{"compound": "tetragonal Mg2Zr", "space_group": "#139", "method": "DFT (r2SCAN)", "field gradient Vzz (Mg) [×10²¹ V/m²]": -0.10, "field gradient's asymmetry (Mg)": 0.22, "quadrupole coupling size (Mg) [MHz]": 0.469, "highest NQR line (Mg) [MHz]": 0.139, "field gradient Vzz (Zr) [×10²¹ V/m²]": 2.91, "field gradient's asymmetry (Zr)": 0.52}
{"compound": "orthorhombic Ga3La5Ni2", "space_group": "#63", "method": "DFT (r2SCAN)", "field gradient Vzz (Ni) [×10²¹ V/m²]": 7.98, "field gradient's asymmetry (Ni)": 0.07, "quadrupole coupling size (Ni) [MHz]": 31.3, "highest NQR line (Ni) [MHz]": 15.7}
{"compound": "hexagonal Al3Mg3NiSi2", "space_group": "#189", "method": "DFT (r2SCAN)", "field gradient Vzz (Si) [×10²¹ V/m²]": -0.47, "field gradient's asymmetry (Si)": 0.00}
{"compound": "monoclinic F6KSn2Tl", "space_group": "#15", "method": "DFT (r2SCAN)", "field gradient Vzz (K) [×10²¹ V/m²]": 0.85, "field gradient's asymmetry (K)": 0.21, "quadrupole coupling size (K) [MHz]": 1.24, "highest NQR line (K) [MHz]": 0.626, "field gradient Vzz (Tl) [×10²¹ V/m²]": 5.04, "field gradient's asymmetry (Tl)": 0.32}
{"compound": "monoclinic ordered SiTe0.5Se1.5", "space_group": "#8", "method": "r2SCAN+rVV10", "field gradient Vzz (Si) [×10²¹ V/m²]": -0.41, "field gradient's asymmetry (Si)": 0.82, "field gradient Vzz (Te) [×10²¹ V/m²]": -56.4, "field gradient's asymmetry (Te)": 0.41}
{"compound": "BaAgAsSe3", "space_group": "C2/m", "method": "r2SCAN+rVV10", "field gradient Vzz (As) [×10²¹ V/m²]": -16.5, "field gradient's asymmetry (As)": 0.09, "quadrupole coupling size (As) [MHz]": 124, "highest NQR line (As) [MHz]": 62.1}
{"compound": "CaAu11Ge", "space_group": "C2/m", "method": "DFT (r2SCAN)", "field gradient Vzz (Ca) [×10²¹ V/m²]": -0.32, "field gradient's asymmetry (Ca)": 0.27, "quadrupole coupling size (Ca) [MHz]": 0.313, "highest NQR line (Ca) [MHz]": 0.067, "field gradient Vzz (Ge) [×10²¹ V/m²]": -10.3, "field gradient's asymmetry (Ge)": 0.19}
{"compound": "rhombohedral PSe2Zr2", "space_group": "#166", "method": "r2SCAN+rVV10", "field gradient Vzz (Se) [×10²¹ V/m²]": 0.98, "field gradient's asymmetry (Se)": 0.00}
{"compound": "tetragonal CuMg3Rh2", "space_group": "#123", "method": "DFT (r2SCAN)", "field gradient Vzz (Rh) [×10²¹ V/m²]": 0.87, "field gradient's asymmetry (Rh)": 0.00, "field gradient Vzz (Cu) [×10²¹ V/m²]": -4.11, "field gradient's asymmetry (Cu)": 0.00, "quadrupole coupling size (Cu) [MHz]": 21.8, "highest NQR line (Cu) [MHz]": 10.9}
{"compound": "monoclinic AuI3K", "space_group": "#14", "method": "r2SCAN+rVV10", "field gradient Vzz (K) [×10²¹ V/m²]": 0.31, "field gradient's asymmetry (K)": 0.94, "quadrupole coupling size (K) [MHz]": 0.453, "highest NQR line (K) [MHz]": 0.258}
{"compound": "hexagonal Cu6GeSe8W", "space_group": "#186", "method": "DFT (r2SCAN)", "field gradient Vzz (Ge) [×10²¹ V/m²]": -0.26, "field gradient's asymmetry (Ge)": 0.00, "quadrupole coupling size (Ge) [MHz]": 1.25, "highest NQR line (Ge) [MHz]": 0.208, "field gradient Vzz (W) [×10²¹ V/m²]": 2.08, "field gradient's asymmetry (W)": 0.00}
{"compound": "K2Te3", "space_group": "Pnma", "method": "r2SCAN+rVV10", "field gradient Vzz (K) [×10²¹ V/m²]": 1.03, "field gradient's asymmetry (K)": 0.44, "quadrupole coupling size (K) [MHz]": 1.50, "highest NQR line (K) [MHz]": 0.775}